Ti₄CuAgAl₆ (space group C2/m) was studied in hybrid DFT (HSE06), where its unit cell volume (24 atoms) equals 374.5 Å³ and its volume per atom equals 15.61 Å³.
Within DFT (r2SCAN), CePdH₄ (space group Cmcm) is found to have a unit cell volume (24 atoms) of 247.7 Å³ and a volume per atom of 10.32 Å³.
C15 PrPt₂ was studied in BEEF-vdW, where its unit cell volume equals 489.8 Å³, its number of atoms in the cell equals 24 and its volume per atom equals 20.41 Å³.
Within DFT (r2SCAN), Be2TeSe (space group I-42d) is found to have a unit cell volume (16 atoms) of 316.6 Å³.
Ti₆Ga₂S (space group Fm3̄m) was studied in DFT-PBEsol, where its unit cell volume equals 586.5 Å³ and its number of formula units Z equals 4.
Within DFT (r2SCAN), Cu2CdGeSe2Te2 (space group Fmm2) is found to have a unit cell volume of 825.9 Å³, a number of formula units Z of 4 and a volume per atom of 25.81 Å³.
Within r2SCAN+rVV10, sulvanite-type Cu3TaSe4 (space group P-43m) is found to have a unit cell volume of 176.9 Å³ and a number of formula units Z of 1.
Within r2SCAN+rVV10, ordered Sn₀.₅Ge₀.₅Te (space group P2₁/m) is found to have a unit cell volume (8 atoms) of 242.9 Å³.
Cs₂V₂OF₁₀ (space group P2/c) was studied in PBE+U, where its unit cell volume equals 606.9 Å³ and its number of formula units Z equals 2.
C₁₀H₆Cl₆N₂Zn (space group P4̄b2) was studied in r2SCAN+rVV10, where its unit cell volume (50 atoms) equals 670.5 Å³ and its volume per atom equals 13.41 Å³.
Within r2SCAN+rVV10, Ca2La4Sb3O2 (space group I4/mmm) is found to have a unit cell volume (Z = 2) of 606.8 Å³.
BaCaCuGe₃ (space group Fmmm) was studied in DFT (r2SCAN), where its unit cell volume (48 atoms) equals 1164 Å³.